Simulation summary

## PtMo2Ta3 in No. 123
r2SCAN results
ρλ along the worst axis: 12.5 ×10⁻¹⁶ Ω m²

## Nb6C5 in No. 151
r2SCAN results
ρλ along the worst axis: 35.9 ×10⁻¹⁶ Ω m²

## Al2Pd2Ca in No. 129
r2SCAN results
ρλ along the worst axis: 19.0 ×10⁻¹⁶ Ω m²

## Al4ZnCu3Y2 in No. 115
r2SCAN results
ρλ along the worst axis: 14.8 ×10⁻¹⁶ Ω m²